crystal  symmetry  method  result
germanium (Ge)  R3̄m  DFT-PBEsol  unit cell volume (hexagonal axes, 3 atoms) 56.98 Å³
Y₂Pt₉Ga₈  R3̄m  DFT-r2SCAN  unit cell volume (hexagonal axes, Z = 3) 955.3 Å³; volume per atom 16.76 Å³
rock-salt lead telluride  Fm3̄m  DFT (LDA)  unit cell volume 256.6 Å³; number of atoms in the cell 8
BaCr2O7  C2/c  DFT-r2SCAN  conventional cell volume (160 atoms) 2566 Å³
Bi₄Sb₂Se₉  C2/m  rev-vdW-DF2  unit cell volume 875.3 Å³; number of atoms in the cell 30
Ti2Sn3O10  Cmmm  DFT-PBE  cell volume V (60 atoms) 708.6 Å³
HoRhZn  Pnma  DFT-r2SCAN  volume of the conventional unit cell (Z = 4) 219.2 Å³; volume per atom 18.27 Å³
rubidium tetrathioarsenate (Rb₃AsS₄)  I4̄3m  DFT (LDA)  volume of the unit cell 459.8 Å³; number of formula units Z 2; volume per atom 28.74 Å³